DFT results

Mo6GaSb (space group Pm-3) by PET-OMat-S (machine-learned potential) → lowest optical phonon at the zone centre (negative if imaginary) 123.5 cm⁻¹
Ga3AlN4 (space group P-43m), C_N by r2SCAN with HSE06 band edges (remark: further charges may be stable) → zero phonon line (electron capture at charge 0) 2.36 eV, relaxation energy (electron capture at charge 0) 0.51 eV, mean phonon energy (electron capture at charge 0) 71 meV, lower bound on the Huang Rhys factor (electron capture at charge 0) 7.2, classical barrier to nonradiative capture (electron capture at charge 0) 1.66 eV, emission peak if radiative (electron capture at charge 0) 1.84 eV
Al0.0625Ga0.9375As/aluminum arsenide heterostructure on a (110) GaAs substrate by HSE06 + SOC → electron barrier from the first layer into the second 0.047 eV, hole barrier from the first layer into the second 0.545 eV, calculated first layer's gap 1.377 eV, calculated second layer's gap 1.969 eV
Rb3Np3ZrS8 (space group R-3m) by r2SCAN+rVV10 → field gradient Vzz (Rb) -6.29 ×10²¹ V/m², field gradient's asymmetry (Rb) 0.29, quadrupole coupling size (Rb) 20.3 MHz, highest NQR line (Rb) 10.3 MHz, field gradient Vzz (Zr) 0.93 ×10²¹ V/m², field gradient's asymmetry (Zr) 0.00
Mg6GaAl (space group Amm2) by r²SCAN → reflectance (450 nm) 88 %, reflectance (550 nm) 87 %, reflectance (633 nm) 87 %, reflectance (650 nm) 87 %
GeBi4Te7 (space group P-3m1), biaxial ε∥ = -2%, (0001) plane by r2SCAN+rVV10 → lowest optical phonon at the zone centre (negative if imaginary) 13.23 cm⁻¹
Pt2Ag2Zn (space group I4/mmm) by HSE06 → volume 16 Å³/atom
InNb on amorphous HfO2 by r²SCAN (remark: a learned potential made the glass; this method failed a lab check: effective work function on HfO₂) → effective work function 3.879 eV
PtTeS on MoTeS by r2SCAN+rVV10 with HSE06 band edges → electron barrier from the lower sheet into the upper -0.432 eV
TlHoS2 (space group R-3m), electrons as charge carriers by HSE06 → highest power factor over relaxation time (300 K) 14 ×10¹⁰ W/(m K² s), highest power factor over relaxation time (600 K) 38 ×10¹⁰ W/(m K² s), highest power factor over relaxation time (900 K) 72 ×10¹⁰ W/(m K² s)
Ni2Pt6Ga (space group P4_2/mnm) by r²SCAN → quadrupole coupling size (Ga) 12.3 MHz, highest NQR line (Ga) 6.83 MHz
tetragonal zirconium oxysulfide, neutral V_O by r²SCAN → change of the net moment by a vacancy 0.00 μB
CoCuGa2 (space group P4/mmm) by r2SCAN + SOC → orbital moments (spins along c, Co) 0.032 μB, orbital moments (spins along a, Co) 0.033 μB
4M-yttrium fluoroselenide by r²SCAN → electronic permittivity 4.85, ionic permittivity 8.43, refractive index 2.20, birefringence 0.120, reflectance below the gap 0.141, electronic polarisability 8.62 Å³ per formula unit
rock-salt PbSe (space group Fm-3m) by PET-OMAD-S (machine-learned potential) (remark: without LO-TO splitting) → highest zone-center phonon 49 cm-1 [experiment: zone-centre TO phonon 44 cm⁻¹ (300 K)]
L12 CrNi3 (space group Pm-3m), +1% [001] uniaxial strain by r²SCAN → lowest optical phonon at the zone centre (negative if imaginary) 216.8 cm⁻¹